First-principles data

When MgAlGe in P4/nmm is calculated with DFT-r2SCAN, the share of sunlight that a flat surface absorbs is 33 %, the plasmonic quality −ε1/ε2 at 250 nm is 1.92, the reflectance at 250 nm is 77 %, the transmittance of daylight through a film 10 nm thick is 29 %, the contrast of the reflectance between polarisations at 250 nm is 2 points and the ratio of the second-greatest to the greatest of the three principal plasma energies is 1. When BaPt2P2 in P4/mmm is calculated with r2SCAN+rVV10, the share of sunlight that a flat surface absorbs is 52 %, the plasmonic quality −ε1/ε2 at 633 nm is 0.00, the reflectance at 633 nm is 43 %, the transmittance of daylight through a film 10 nm thick is 41 %, the contrast of the reflectance between polarisations at 633 nm is 2 points and the ratio of the second-greatest to the greatest of the three principal plasma energies is 1. We ran DFT-r2SCAN on MgCuIn in P-62m and found that its share of sunlight that a flat surface absorbs is 24 %, its plasmonic quality −ε1/ε2 at 250 nm is 1.49, its reflectance at 250 nm is 66 %, its transmittance of daylight through a film 10 nm thick is 13 %, its contrast of the reflectance between polarisations at 250 nm is 1 points and its ratio of the second-greatest to the greatest of the three principal plasma energies is 0.86. When BaBi2Sb in P4/mmm is calculated with r2SCAN+rVV10, the share of sunlight that a flat surface absorbs is 24 %, the plasmonic quality −ε1/ε2 at 532 nm is 1.16, the reflectance at 532 nm is 71 %, the transmittance of daylight through a film 10 nm thick is 30 % and the contrast of the reflectance between polarisations at 532 nm is 3 points.